Computed values

crystal  symmetry  theory  calculated E_g [eV]
CuInMgTe3  Cm  HSE06  1.4